DFT results

With DFT-r2SCAN, we obtain for N3PTi in P-1 a Pugh's ratio B/G of 1.61, a speed of longitudinal sound waves of 10.2 km s⁻¹, a vt of 5.96 km s⁻¹, an average elastic wave velocity vm of 6.61 km s⁻¹, a Debye temperature TD of 919 K and a minimum lattice thermal conductivity κ_min of 2.7 W/mK. Calculations on the bismuth copper oxide BiCuO2 in P63/mmc with DFT-HSE06 yield a calculated E_gap of 1.54 eV. Calculations on the silver niobium telluride Ag3NbTe4 in P-43m with r2SCAN+rVV10 yield a lattice vibrational free energy at 50 K of 20 meV/atom, a lattice vibrational free energy at 100 K of 13 meV/atom, a lattice vibrational free energy at 200 K of -16 meV/atom, a lattice vibrational free energy at 298 K of -57 meV/atom, a lattice vibrational free energy at 600 K of -225 meV/atom and a lattice vibrational free energy at 1000 K of -507 meV/atom. Calculations on the silver titanium tin sulfide Ag2TiSnS4 in Pmn21 with DFT-r2SCAN yield a shear modulus of elasticity of 8.7 GPa, an E-modulus of 24.4 GPa, a Poisson's ratio of 0.40, a calculated density of 4.43 g/cm3, a modulus of hydrostatic compression of 36.4 GPa and an elastic anisotropy (universal index) of 3.1. With r2SCAN+rVV10, we obtain for 3R-niobium disulfide an E_hull of 0.0 meV/atom and a calculated density of 4.40 g/cm3. As measured, it has a density of 4.4 g/cm³ (rhombohedral, 298 K). With r2SCAN+rVV10, we obtain for antifluorite sodium selenide an enthalpy of formation of -1.25 eV/atom. Experiment gives it a formation enthalpy of -343 kJ/mol (cubic, 298 K). Calculations on LaNi3Ge2 in P63/mmc with DFT-r2SCAN yield a spectral reflectance R(λ) at 450 nm of 48 %, a spectral reflectance R(λ) at 550 nm of 47 %, a spectral reflectance R(λ) at 633 nm of 51 % and a spectral reflectance R(λ) at 650 nm of 51 %. Calculations on AlAsBa2Se5 in Pnma with r2SCAN+rVV10 yield an atomic volume of 29.3 Å³ per atom.